DFT results

YCuSnS3 [Cmcm] by r2SCAN shifted to the HSE06 gap => refractive index at 589 nm (along a) 3.49, refractive index at 589 nm (along b) 3.34, refractive index at 589 nm (along c) 3.22
AgPSe3 [C2/m] by r2SCAN+rVV10 shifted to the HSE06 gap => refractive index at 589 nm (at 25° from a) 3.33, refractive index at 589 nm (along b) 3.69, refractive index at 589 nm (at 63° from c) 4.17